Simulation summary

K3YIr2O9 in P-3m1; DFT (r2SCAN); magnetic moment 0.00 μB/formula unit
orthorhombic Ba1 N6 in Fddd; hybrid DFT (HSE06); magnetic moment 0.00 μB/formula unit
GdC2 in I4/mmm; DFT (PBEsol) (remark: not the ground state); net magnetic moment 6.89 μB/formula unit
tetragonal Co-Cu compound Co2Cu in P4/mmm; TPSS (remark: another spin order may be lower); total spin moment 3.63 μB per formula unit
Fe3Co3Si2 in Pmmm; DFT (r2SCAN); total magnetic moment per formula unit 11.03 μB
tetragonal Ba16Hf7RuO32 (barium hafnium ruthenium oxide) in P4/mmm; DFT (PBEsol) (remark: the magnetic order is undecided); total spin moment 2.00 μB/formula unit
orthorhombic O4 Si1 Ti1 in Cmmm; hybrid DFT (HSE06); net moment per formula unit 0.00 μB
cubic Ni-Al compound Ni3Al7 in Im-3m; DFT (r2SCAN); net moment 0.00 μB/formula unit
Gd2MoO2 in I4/mmm; PBEsol+SOC (remark: another spin order may be lower); total spin moment 17.72 μB/formula unit
rhombohedral Ge6 Si1 Sn1 in R3m; hybrid DFT (HSE06); total magnetic moment per formula unit 0.00 μB
orthorhombic Co-Ni-Ag-Al compound CoNi2AgAl4 in Pmmm; SCAN (remark: another spin order may be lower); total spin moment 1.15 μB/formula unit
triclinic Ga2 Ge1 O5 in P-1; DFT (r2SCAN); total magnetic moment 0.00 μB/formula unit
Mg5Si in P-62m; DFT (r2SCAN); total magnetic moment per formula unit 0.00 μB
Ta3WC3 in R3m; DFT (r2SCAN); total magnetic moment 0.00 μB per formula unit
rhombohedral Th-Sc-Fe compound ThSc2Fe9 in R-3m; DFT (r2SCAN); magnetic moment 18.5 μB per formula unit
rhombohedral HfVO4 (hafnium vanadium oxide) in R-3m; TPSS (remark: another spin order may be lower); net moment per formula unit 1.00 μB